Computed values

1. P6₃/mmc TaS₂(0001)/Fm3̄m LaH₂(111) interface: r2SCAN+rVV10 work of separation 2.35 J/m2, shortest nearest-neighbor distance across the interface 2.72 Å, work function difference (TaS₂ minus LaH₂) 3.55 eV
2. P63/mmc MoSe2(0001) on I4/mmm Sr3Ti2O7(001): r2SCAN+rVV10 work of separation 0.432 J/m2, shortest nearest-neighbor distance across the interface 3.27 Å, interface dipole (ID) 0.566 eV
3. Im3̄m Na(110)/Pnma Ru₂Si(010) interface: r2SCAN+rVV10 work of separation 1.38 J/m2, shortest nearest-neighbor distance across the interface 2.77 Å, work function difference (Na minus Ru₂Si) -2.02 eV
4. Pm3̄m ZrIr₃(100)/Im3̄m Fe(100) interface: r2SCAN+rVV10 work of separation 6.59 J/m2, shortest nearest-neighbor distance across the interface 2.55 Å, work function difference (ZrIr₃ minus Fe) 1.35 eV
5. P2₁/m Nb₂Se₃(101̄)/Aea2 Si₂CN₄(100) interface: r2SCAN+rVV10 (remark: this method failed a lab check: work of separation) work of separation 0.54 J/m2
6. P2₁2₁2₁ BeO₂H₂(001)/Pm3̄m Na₃OCl(100) interface: r2SCAN+rVV10 work of separation 1.88 J/m2, shortest nearest-neighbor distance across the interface 0.98 Å, interface dipole (ID) 0.48 eV
7. Pm3̄m HfRu(100)/P4₂/mnm SnO₂(110) interface, lattice match 4: r2SCAN+rVV10 (remark: this method failed a lab check: work of separation) work of separation 4.44 J/m2
8. NiAl(110) on TaB(101) (CrB structure): r2SCAN+rVV10 work of separation 3.57 J/m2, work of adhesion (capped at twice the metal surface energy) 3.57 J/m2, equilibrium wetting angle θ_eq 38 °, film–substrate separation 1.65 Å
9. R3̄ CaPdF₆(011̄2)/Pnma Ca₂SiO₄(010) interface: r2SCAN+rVV10 work of separation 1.21 J/m2, shortest nearest-neighbor distance across the interface 2.23 Å, interface dipole (ID) 1.00 eV
10. F4̄3m AlAs(110)/I4̄2m Cu₂CdSnS₄(103) interface, lattice match 3: r2SCAN+rVV10 work of separation 0.956 J/m2, shortest nearest-neighbor distance across the interface 2.27 Å, interface dipole (ID) 0.377 eV
11. F-43m CdS(110) on F-43m YPtSb(110): r2SCAN+rVV10 work of separation 1.13 J/m2, shortest nearest-neighbor distance across the interface 2.56 Å, interface dipole (ID) 0.904 eV
12. P1̄ Bi₄O₇(010)/P3̄m1 MgBr₂(0001) interface: r2SCAN+rVV10 work of separation 0.164 J/m2, shortest nearest-neighbor distance across the interface 3.69 Å, interface dipole (ID) 0.0928 eV